First-principles data

AgAuGeRaS₄ (#5) by r2SCAN → magnetic moment 0.00 μB/formula unit
B₃LaO₆ (#173) by r2SCAN → total magnetic moment per formula unit 0.00 μB
BrLaS (#14) by r2SCAN → net moment per formula unit 0.00 μB
Al₅MnNi₂ (#139) by LDA → total magnetic moment 2.25 μB per formula unit